Q: What does r²SCAN give for CuSnIrS4 (space group Imma, #74)?
A: The copper electric field gradient (Vzz) is 0.74 ×10²¹ V/m², the EFG asymmetry parameter η at the Cu site is 0.36, the magnitude of CQ(Cu) is 3.92 MHz, the highest nuclear quadrupole resonance frequency of copper is 2.00 MHz, the tin electric field gradient (Vzz) is -6.37 ×10²¹ V/m² and the EFG asymmetry parameter η at the Sn site is 0.52.

Q: What does r²SCAN+rVV10 give for La3BiO (space group Pm-3m)?
A: The DOS at EF is 1.01 per eV per atom.

Task: estimate the r²SCAN result for barium indium tantalate (space group Fm-3m, #225).
Answer: root-mean-square displacement of Ba along one axis at 0 K 0.036 angstrom, root-mean-square displacement of In along one axis at 0 K 0.030 angstrom, root-mean-square displacement of Ta along one axis at 0 K 0.026 angstrom and root-mean-square displacement of O along one axis at 0 K 0.061 angstrom

Task: estimate the r²SCAN result for Co3Si5P (space group P-3m1).
Answer: B0 191 GPa

Q: What does MACE-MPA-0 (machine-learned potential) give for ordered Mg0.25Cd0.75Te (space group P-4m2, #115)?
A: The mean atomic volume is 36.3 Å³ per atom.

Q: What does r²SCAN give for LaMg4Cu2 (space group P4_2/mnm, #136)?
A: The ε′(633 nm) is -16 and the imaginary dielectric function ε2(633 nm) is 23.

Q: What does r²SCAN+rVV10 with HSE06 band edges give for I4/mcm BaTe2(112) on P-3m1 AgScSe2(10-10)?
A: The valence band step from AgScSe2 to BaTe2 is 0.11 eV and the conduction band step from AgScSe2 to BaTe2 is -0.16 eV.

Q: What does r²SCAN give for pyrochlore In2Ru2O7?
A: The B0 is 211 GPa.

Q: What does r²SCAN+U give for BaCo2SbF8 (space group P-1, #2)?
A: The barium electric field gradient (Vzz) is 13.5 ×10²¹ V/m², the EFG asymmetry parameter η at the Ba site is 0.92, the magnitude of CQ(Ba) is 77.3 MHz, the highest nuclear quadrupole resonance frequency of barium is 43.7 MHz, the cobalt electric field gradient (Vzz) is 4.43 ×10²¹ V/m² and the EFG asymmetry parameter η at the Co site is 0.71.

Q: What does r²SCAN+D3(BJ) give for Ag substituting for Sr in Sr3CaSe4 (space group Pm-3m) (1 in 12) (remark: doubtful: it includes the strain energy of another functional's geometry)?
A: The ΔE_sub is 5.92 eV.

Q: What does r²SCAN give for Ba2Au2Sn (space group C2/c)?
A: The optical absorption per unit volume of a small spherical particle in water between 400 and 700 nm is 27 μm²/μm³ and the optical absorption per unit volume of a small spherical particle in water between 700 and 1350 nm is 5.8 μm²/μm³.

Q: What does MACE-MPA-0 (machine-learned potential) give for TaMo8 (space group I4/mmm, #139)?
A: The Hill-averaged shear modulus GH is 110.1 GPa, the aggregate Young's modulus Y (VRH) is 295.7 GPa, the single-crystal elastic constant C11 is 531.5 GPa, the single-crystal elastic constant C12 is 207.8 GPa, the single-crystal elastic constant C13 is 204.5 GPa and the single-crystal elastic constant C33 is 527.5 GPa.

Task: estimate the r²SCAN result for MgAu3 (space group P6_3/mmc, #194).
Answer: modulus of elasticity in shear 31 GPa and E-modulus 85 GPa

Q: What does r²SCAN+rVV10 give for SmYO2Br2 (space group P4mm) (remark: 4f levels left out)?
A: The distance to the convex hull is 4 meV/atom and the ρ_calc is 5.85 g/cm3.

Task: estimate the HSE06 + spin-orbit coupling result for p-type carriers in CaAgInF6 (space group P4_2nm, #102).
Answer: S (900 K, doping 1e+18 cm⁻³) 828 μV K⁻¹, S (900 K, doping 1e+19 cm⁻³) 629 μV K⁻¹, S (900 K, doping 1e+20 cm⁻³) 430 μV K⁻¹ and S (900 K, doping 1e+21 cm⁻³) 227 μV K⁻¹

Q: What does r²SCAN give for Ti3V2B6 (space group Cmmm, #65)?
A: The stiffness coefficient c11 is 595 GPa, the stiffness coefficient c12 is 79.4 GPa, the stiffness coefficient c13 is 119 GPa, the stiffness coefficient c22 is 559 GPa, the stiffness coefficient c23 is 131 GPa and the stiffness coefficient c33 is 454 GPa.

Q: What does MACE-MPA-0 (machine-learned potential) give for ordered Cd0.8Hg0.2Te (space group R3m, #160)?
A: The lowest ω_opt(Γ) (< 0 if imaginary) is 18.62 cm-1.

Task: estimate the r²SCAN + spin-orbit coupling result for electron carriers in Ga3AsTe2Se (space group Cm, #8) (remark: The undoped crystal's own electrons and holes change the coefficient by 10 μV/K or more up to 10¹⁸ per cm³ at 900 K, and the second set's often at heavier doping and lower temperature too. Those values hang on the gap, and on giving electrons and holes the same relaxation time. r2SCAN usually makes a gap too narrow. HSE06 gives these bands a gap of 1.31 eV).
Answer: S (900 K, doping 1e+18 cm⁻³) -542 μV K⁻¹, S (900 K, doping 1e+19 cm⁻³) -368 μV K⁻¹, S (900 K, doping 1e+20 cm⁻³) -197 μV K⁻¹ and S (900 K, doping 1e+21 cm⁻³) -76 μV K⁻¹

Q: What does r²SCAN give for a substitutionally disordered alloy of HfxTi1−xO2 (x = 0.75) (space group P2_1/c, #14)?
A: The mean atomic volume is 11.1 Å³ per atom.

Q: What does HSE give for Hf5Ni3 (space group P4/mmm, #123)?
A: The lowest ω_opt(Γ) (< 0 if imaginary) is 28.59 cm-1.

Q: What does r²SCAN give for La6MnZnN2 (space group I4/mmm, #139) (biaxially strained by -2.4% in the (110) plane) (remark: doubtful)?
A: The mean atomic volume is 24.4 Å³ per atom.

Q: What does HSE give for the (0 1 0) facet of BiScO4 (space group Cmmm, #65) (O termination above BiScO2, from the bulk band edges)?
A: The CBM depth below vacuum is 6.86 eV.

Task: estimate the r²SCAN+rVV10 result for CuInAsO5 (space group P42/m).
Answer: largest local moment 0.63 μ_B, saturation magnetisation μ_0M_s 0.00 T and energetic preference for ferromagnetism over the lowest-lying alternative ordering -27 meV per magnetic atom

Q: What does r²SCAN give for SrPtAl (space group Pbcm, #57)?
A: The strontium electric field gradient (Vzz) is -6.68 ×10²¹ V/m², the EFG asymmetry parameter η at the Sr site is 0.59, the magnitude of CQ(Sr) is 49.2 MHz, the highest nuclear quadrupole resonance frequency of strontium is 7.97 MHz, the aluminum electric field gradient (Vzz) is -2.11 ×10²¹ V/m² and the EFG asymmetry parameter η at the Al site is 0.35.

Task: estimate the r²SCAN+rVV10 result for C24H30CdN4O10S2 (space group C2).
Answer: distance to the convex hull 188 meV/atom, cohesive energy per atom 4.74 eV/atom and ρ_calc 1.78 g/cm3

Task: estimate the r²SCAN result for Y4AlGe4 (space group C2/m, #12).
Answer: mean Bader basin volume V_Bader of Y 16.8 Å^3, mean Bader basin volume V_Bader of Al 17.9 Å^3 and mean Bader basin volume V_Bader of Ge 28.1 Å^3

Task: estimate the r²SCAN result for NaGdRhH6 (space group F-43m, #216).
Answer: dNN(Rh–H) 1.70 angstrom, dNN(Gd–H) 2.50 angstrom and dNN(Na–H) 2.50 angstrom

Task: estimate the r²SCAN result for Li2CaOsO6 (space group P21/c).
Answer: magnitude of CQ(Ca) 3.89 MHz and highest nuclear quadrupole resonance frequency of calcium 0.768 MHz

Q: What does r²SCAN+D3(BJ) give for ordered Zn0.5Cd0.5AlI4 (space group P1, #1)?
A: The ρ_calc is 4.425 g/cm3, the mean NN distance is 2.535 angstrom, the lattice parameter a is 7.339 angstrom, the unit-cell parameter b is 7.352 angstrom, the lattice constant c is 10.32 angstrom and the avg. 1NN shell distance (I site) is 2.546 angstrom.

Task: estimate the r²SCAN result for GeSiON2 (space group Cm, #8) (remark: signs depend on the cell's orientation).
Answer: linear electrooptic coefficient r13 (electronic only) 0.44 pm/V, linear electrooptic coefficient r33 (electronic only) -0.75 pm/V, linear electrooptic coefficient r51 (electronic only) 0.43 pm/V, linear electrooptic coefficient r11 (electronic only) 0.50 pm/V, linear electrooptic coefficient r23 (electronic only) 0.58 pm/V and linear electrooptic coefficient r42 (electronic only) 0.52 pm/V

Task: estimate the HSE result for C6H16Cl2CuN8O2S2 (space group P2_1/c, #14).
Answer: largest absolute integrated magnetization in any Cu atomic sphere 0.65 μ_B

Task: estimate the r²SCAN result for ThIrBC (space group P4/nmm, #129).
Answer: occupation n_6d per Th atom 2.3, occupation n_5f per Th atom 0.6, centroid of the occupied Th 5f PDOS (EF = 0) -2.17 eV, occupation n_5d per Ir atom 7.8, centroid of the occupied Ir 5d PDOS (EF = 0) -3.29 eV and occupation n_2p per B atom 2.4